DFT results

We ran r2SCAN on VO<sub>2</sub> (Pbcn) and found that its ρ is 4.74 g/cm3, its energy relative to competing phases is 9 meV/atom, its cohesive energy of the solid is 6.08 eV atom⁻¹ and its total DOS at the Fermi energy is 0.15 per eV per atom. In experiments on VO2 (monoclinic, P21/c), the cohesive energy is 5.9241 eV per atom (0 K). In experiments on VO2 (P21/c), the density is 4.65 g/cm³ (specific gravity). When ordered CdSn<sub>0.5</sub>Si<sub>0.5</sub>P<sub>2</sub> (I-4) is calculated with r2SCAN+rVV10, the ρ is 4.46 g/cm3, the energy relative to competing phases is 3 meV/atom and the cohesive energy of the solid is 3.36 eV atom⁻¹.